According to rev-vdW-DF2, NaSrN [P4/nmm] has a unit cell volume of 103.2 Å³ and a number of atoms in the cell of 6.